Simulation summary

We ran HSE06 on Bi1 Cu2 Li1 S4 [I-42m] and found that its cell volume is 336.9 Å³ and its number of formula units Z is 2. When Be2Cd2SnPb3As8 [C2] is calculated with PBEsol, the unit cell volume is 824.5 Å³ and the number of formula units Z is 2. When Al13 Mn2 [P-1] is calculated with r²SCAN, the unit-cell volume (Z = 1) is 233.1 Å³. When Al3 O6 Ti1 [P1] is calculated with r²SCAN+U, the cell volume V (Z = 1) is 90.90 Å³. We ran PBEsol on Nb3VGa2C2 [P3m1] and found that its unit cell volume (Z = 1) is 108.5 Å³ and its volume per atom is 13.56 Å³. When TiWIr6 [P-6m2] is calculated with OFR2, the volume of the conventional unit cell (Z = 1) is 114.2 Å³. We ran HSE06+D3(BJ) on Br3 Cl1 H3 I2 Lu3 [Cm] and found that its unit cell volume is 515.2 Å³ and its number of atoms in the cell is 24. When Al2 H6 Ra1 [R3m] is calculated with r²SCAN+SOC, the cell volume V (hexagonal axes) is 491.8 Å³ and the number of formula units Z is 3. When Cd2Sn2AsP2Sb [C2] is calculated with HSE06, the volume of the unit cell is 453.4 Å³ and the number of formula units Z is 2. When Ti2AlN [P63/mmc] is calculated with MS-B86bl, the conventional cell volume is 105.9 Å³ and the number of atoms in the cell is 8. When Ag9 La3 Zn2 [Immm] is calculated with r²SCAN, the cell volume V (28 atoms) is 606.2 Å³. We ran r²SCAN on Co7 Ti1 [Fm-3m] and found that its unit cell volume (Z = 4) is 362.2 Å³ and its volume per atom is 11.32 Å³.